Simulation summary

formula, space group, theory, result
AgCa2Br5, C2/c, DFT (r2SCAN), unit cell volume 893.4 Å³; number of formula units Z 4
Ca2ScTaN4, P2/m, DFT (r2SCAN), unit cell volume 99.60 Å³; number of atoms in the cell 8
Ir2Ag5, C2/m, vdW-DF3-opt2, unit cell volume (14 atoms) 229.8 Å³; volume per atom 16.41 Å³
Mg5ZnS6, #65, DFT (r2SCAN), unit cell volume 415.3 Å³; number of formula units Z 2; volume per atom 17.30 Å³
Be3ZnSe4, #215, r2SCAN+D3(BJ), unit cell volume (8 atoms) 145.8 Å³
Y2RhGa3, #8, PET-OMAD-S (machine-learned potential), unit cell volume 229.5 Å³; number of formula units Z 2; volume per atom 19.13 Å³
ZrSb2, I4/mcm, MS-B86bl, unit cell volume 287.6 Å³; number of atoms in the cell 12
Ho3Ru2Ge3, Cmcm, DFT (r2SCAN), unit cell volume (Z = 4) 629.8 Å³
AlCu, #59, PET-OMAD-S (machine-learned potential), unit cell volume (Z = 2) 52.84 Å³
Ta2CrMnCo2, C2/m, DFT-PBEsol, unit cell volume 151.2 Å³; number of atoms in the cell 12
Ba3TaCuAs4, P21/m, hybrid DFT (HSE06), unit cell volume 554.9 Å³; number of atoms in the cell 18
RuCu8, #139, r2SCAN+SOC, unit cell volume 211.7 Å³; number of formula units Z 2; volume per atom 11.76 Å³